First-principles data

crystal & symmetry & functional & result \\
\hline
double perovskite La2MgTiO6 & - & r2SCAN+rVV10 & unit cell volume 241.8 Å³; number of atoms in the cell 20 \\
GdFeAl4 & P2_1/m & DFT (r2SCAN) & unit cell volume 210.7 Å³; number of atoms in the cell 12; volume per atom 17.56 Å³ \\
PtCo3Sn2Si2 & Pm & DFT (r2SCAN) & unit cell volume (8 atoms) 120.3 Å³ \\
Ga2AlSbAs2 & I-4m2 & DFT-PBE & conventional cell volume 308.1 Å³; number of atoms in the cell 12 \\
PdPtSn2 & Pmn2_1 & MACE-MPA-0 (machine-learned potential) & conventional cell volume (8 atoms) 160.9 Å³ \\
BaSrZr2O6 & Imm2 & PET-OMat-S (machine-learned potential) & volume of the unit cell 294.0 Å³; number of atoms in the cell 20 \\
SnSi5 & I-4m2 & GFN1-xTB (tight binding) & volume of the conventional unit cell 280.8 Å³; number of formula units Z 2; volume per atom 23.40 Å³ \\
SrZn2Ge2 & I4/mmm & SevenNet-l3i5 (machine-learned potential) & unit cell volume 211.0 Å³; number of atoms in the cell 10 \\
Ba2BiTaO6 & Fm-3m & MACE-MPA-0 (machine-learned potential) & unit cell volume (Z = 4) 659.4 Å³ \\
half-Heusler TiNiGe & F-43m & DFT (r2SCAN) & unit cell volume (12 atoms) 177.4 Å³ \\
Zr2TiAl3 & P6_3/mmc & DFT (r2SCAN) & unit-cell volume 221.2 Å³; number of atoms in the cell 12 \\
PtSbTe & P2_13 & r2SCAN+rVV10 & unit cell volume (12 atoms) 283.9 Å³; volume per atom 23.66 Å³ \\
LN-type ZnTiO3 & - & DFT (r2SCAN) & unit cell volume (hexagonal axes, 30 atoms) 308.8 Å³; volume per atom 10.29 Å³ \\
Sn3PbSi2 & I-4m2 & PET-OMat-S (machine-learned potential) & unit cell volume (Z = 2) 380.3 Å³ \\
Sc4ZrAg & P4/mmm & PET-OMat-S (machine-learned potential) & unit-cell volume (6 atoms) 138.2 Å³ \\
Y2ZrO5 & P2_1/c & PBE0 & volume of the conventional unit cell (32 atoms) 426.6 Å³ \\
WC-type RuB & - & SCAN & volume of the unit cell (Z = 1) 19.94 Å³; volume per atom 9.968 Å³ \\
Pt2ZnAl3 & Pmc2_1 & DFT (r2SCAN) & unit cell volume 179.6 Å³; number of atoms in the cell 12; volume per atom 14.97 Å³ \\
ZnCdSe4 & P2_1/c & DFT-PBEsol & volume of the conventional unit cell 264.9 Å³; number of formula units Z 2 \\
Al(NO3)2F & Cmcm & r2SCAN+rVV10 & unit cell volume 448.8 Å³; number of formula units Z 4 \\
ScMnGe & I4/mmm & DFT-PBEsol & unit cell volume (12 atoms) 191.7 Å³; volume per atom 15.97 Å³ \\
rock-salt GeS & Fm-3m & DFT-PBEsol & cell volume V (Z = 4) 151.4 Å³ \\
SrSO4 & I-42m & hybrid DFT (HSE06) & volume of the unit cell (Z = 2) 173.5 Å³; volume per atom 14.46 Å³ \\
LiSrN & P4_2/mmc & DFT-PBEsol & unit cell volume 105.6 Å³; number of atoms in the cell 6 \\